First-principles data

Formula & Space group & Theory & Density of states at the Fermi energy [per eV per atom] \\
\hline
Ti3Se4 & No. 176 & r²SCAN & 0.38 \\
Sr2NiPt3Ge4 & No. 115 & r²SCAN & 0.47 \\